First-principles data

When Ni6Cu5Sb (space group P2/m) is calculated with r²SCAN, the unscreened plasma energy of free electrons is 4.44 eV, the least unscreened plasma energy over polarisations is 3.84 eV, the lowest plasmon is 13.00 eV, the plasmonic quality −ε1/ε2 at 633 nm is 0.44, the sunlight absorbed by an opaque piece is 35 % and the daylight through a 10 nm film is 27 %.
We ran r²SCAN on Mg2Zr3TaN6 (space group C2/m) and found that its unscreened plasma energy of free electrons is 5.10 eV, its least unscreened plasma energy over polarisations is 4.61 eV, its lowest plasmon is 2.40 eV, its width of clear window above plasmon is 0.00 eV, its plasmonic quality −ε1/ε2 at 633 nm is 1.0 and its sunlight absorbed by an opaque piece is 45 %.